First-principles data

Compound; Space group; Method; Result
tetragonal Ta₅Ge₃; I4/mcm, #140; r2SCAN+rVV10; "volume of the conventional unit cell 523.8 Å³; number of atoms in the cell 32"
tetragonal Al₆Cu₂NiCoIr₂; I4mm, #107; r²SCAN; conventional cell volume (Z = 2) 303.1 Å³
triclinic Fe₃LiO₅; P1, #1; r²SCAN; "unit-cell volume (Z = 1) 114.1 Å³; volume per atom 12.68 Å³"
orthorhombic Ni₂Fe; Cmcm, #63; r²SCAN; "cell volume 131.9 Å³; number of formula units Z 4"
orthorhombic CaSr₃As₂H₂; Fmmm, #69; GGA-PBE; "volume of the unit cell 830.8 Å³; number of atoms in the cell 32"
rhombohedral SnGe₃S₄; R3̄m, #166; GGA-PBEsol; "cell volume V (hexagonal axes) 482.6 Å³; number of formula units Z 3; volume per atom 20.11 Å³"
Ca2Ir5SnSi2; P4/mbm; r²SCAN; cell volume (Z = 2) 331.8 Å³
tetragonal Bi₂Ba₅O₂; P4/mmm, #123; GGA-PBEsol; "unit cell volume 297.8 Å³; number of atoms in the cell 9"
monoclinic Al₃Ga₂InP₆; Cm, #8; SevenNet-l3i5 (machine-learned potential); "unit cell volume 519.9 Å³; number of atoms in the cell 24"
fcc Ti; -; GFN1-xTB (tight binding); "unit cell volume 73.20 Å³; number of atoms in the cell 4"
rhombohedral NiTe; R3̄m, #166; optB86b-vdW; "unit-cell volume (hexagonal axes) 252.0 Å³; number of formula units Z 6"
orthorhombic NbSb₂; Immm, #71; HSE; "cell volume 289.8 Å³; number of formula units Z 4"
cubic Bi₂LaCaO₆; Fm3̄m, #225; GGA-PBE; cell volume (40 atoms) 682.6 Å³
orthorhombic NbTiO₄; Imm2, #44; MACE-MPA-0 (machine-learned potential); "cell volume V 225.1 Å³; number of formula units Z 2"
hexagonal ZnMo₄SiC₂; P6̄m2, #187; SOGGA11; "volume of the conventional unit cell 106.1 Å³; number of atoms in the cell 8"
KCo2Cl6; C2/c; r2SCAN+U+rVV10; "unit-cell volume 1015 Å³; number of atoms in the cell 36; volume per atom 28.20 Å³"
Zn2TiO4; P4322; rigid-ion Morse (force field); "unit-cell volume (28 atoms) 299.2 Å³; volume per atom 10.69 Å³"
rhombohedral Ni₂Np; R3̄m, #166; r²SCAN; "conventional cell volume (hexagonal axes) 262.2 Å³; number of formula units Z 6; volume per atom 14.57 Å³"
tetragonal Al₂Ca₃O₆; I4/mmm, #139; SevenNet-0+D3(BJ) (machine-learned potential); "cell volume (Z = 2) 253.2 Å³; volume per atom 11.51 Å³"
hexagonal WSSe; P6̄m2, #187; PBE+D3(BJ); "cell volume 111.5 Å³; number of formula units Z 2"
hexagonal BaO; P6₃/mmc, #194; r²SCAN; unit cell volume (32 atoms) 673.3 Å³
Sn4S5Te2Se; Cm; GGA-PBEsol; "cell volume 620.9 Å³; number of formula units Z 2"
rhombohedral Mg₄KAs₃; R3̄m, #166; HSE; "unit cell volume (hexagonal axes) 603.6 Å³; number of atoms in the cell 24"
triclinic WNiLa₂O₆; P1̄, #2; r2SCAN+U; "unit cell volume (10 atoms) 126.7 Å³; volume per atom 12.67 Å³"